Calculated properties

Formula	Symmetry	Functional	Remark	Result
Sn3Pt4ScBa2	P-4m2	DFT (r2SCAN)	-	volume of the unit cell 241.6 Å³; number of formula units Z 1
ZrTiO4	R-3m	DFT-PBEsol	-	cell volume V (hexagonal axes) 359.9 Å³; number of atoms in the cell 36
Al4PbBaSe4Te4	C222	PET-MAD-S 1.6 (machine-learned potential)	-	unit-cell volume 882.5 Å³; number of atoms in the cell 28; volume per atom 31.52 Å³
SiP2O7	Pa-3	PBE0	-	unit cell volume (Z = 4) 451.2 Å³; volume per atom 11.28 Å³
Pd3Co	P63/mmc	PET-OMat-S (machine-learned potential)	-	unit-cell volume 115.4 Å³; number of formula units Z 2; volume per atom 14.42 Å³
B2AlSb3	P3m1	BLYP	-	unit cell volume (12 atoms) 279.2 Å³; volume per atom 23.27 Å³
HgGeSe	Pmn21	DFT (r2SCAN)	doubtful: it relaxed to a cell whose proportions differ from the given one's by over 8%	unit cell volume (6 atoms) 166.6 Å³
KLi2ICl2	I-42m	hybrid DFT (HSE06)	-	volume of the unit cell 652.5 Å³; number of formula units Z 4; volume per atom 27.19 Å³
Cu3Pt2Rh2	C2/m	DFT-PBEsol	-	unit cell volume (14 atoms) 184.6 Å³; volume per atom 13.18 Å³
In	R-3m	PBE+D3	-	cell volume (hexagonal axes, 3 atoms) 81.44 Å³
ZrHfN2O	I4mm	optB88-vdW+U	-	unit-cell volume (Z = 2) 176.7 Å³; volume per atom 17.67 Å³
Tm2PbTe	R-3m	r2SCAN+rVV10	-	unit-cell volume (hexagonal axes, Z = 3) 347.4 Å³; volume per atom 28.95 Å³
Ni3Sb	I4/mmm	DFT (r2SCAN)	-	conventional cell volume (8 atoms) 100.5 Å³; volume per atom 12.56 Å³
hcp Zn	-	DFT-PBEsol	-	cell volume V 28.76 Å³; number of atoms in the cell 2
LuN2	Fm-3m	hybrid DFT (HSE06)	-	cell volume V (Z = 4) 154.4 Å³
ZnFe3	P-6m2	HSE12	-	volume of the conventional unit cell 44.26 Å³; number of atoms in the cell 4
HfZnCu2Se4	I-4	hybrid DFT (HSE06)	-	unit-cell volume (Z = 2) 376.1 Å³; volume per atom 23.50 Å³
TiZr4NbN6	P4mm	PET-OMat-S (machine-learned potential)	-	unit-cell volume (12 atoms) 139.2 Å³; volume per atom 11.60 Å³
Mo2TaSi3C6	P3m1	MACE-MPA-0 (machine-learned potential)	-	unit cell volume (Z = 1) 140.9 Å³
BaY2WTe6	P-1	DFT (r2SCAN)	-	unit cell volume (80 atoms) 2920 Å³
Si	P-31m	DFT (r2SCAN)	-	volume of the unit cell 1064 Å³; number of atoms in the cell 50
high-temperature hexagonal CuCsCl3	-	DFT-PBE	-	unit-cell volume (10 atoms) 281.8 Å³
cubic ZnS	-	MACE-MPA-0 (machine-learned potential)	-	cell volume V (Z = 4) 161.7 Å³
InGa3As2Sb2	Pmm2	DFT (LDA)	-	volume of the conventional unit cell 210.8 Å³; number of formula units Z 1; volume per atom 26.35 Å³
Ca2HgCdS4	R-3m	r2SCAN+rVV10	-	conventional cell volume (hexagonal axes) 519.1 Å³; number of formula units Z 3
Y5B	C2/m	DFT-PBEsol	-	unit cell volume 327.7 Å³; number of formula units Z 2; volume per atom 27.31 Å³
BaSrZr2O6	P4/mmm	PET-MAD-S 1.6 (machine-learned potential)	-	volume of the unit cell 145.3 Å³; number of formula units Z 1
Ti2GeSi3	Amm2	DFT-PBEsol	-	volume of the unit cell 172.6 Å³; number of formula units Z 2
Cd6OTe5	P3m1	MACE-MPA-0 (machine-learned potential)	-	cell volume (12 atoms) 402.8 Å³
Pb2Ag4S2Te3Se	P1	DFT-PBEsol	-	cell volume V 351.8 Å³; number of formula units Z 1
stannite Cu2CdGeSe4	I-42m	DFT (r2SCAN)	-	unit cell volume (16 atoms) 370.2 Å³
TiCu4	I4/m	EAM (force field)	-	volume of the unit cell 129.4 Å³; number of atoms in the cell 10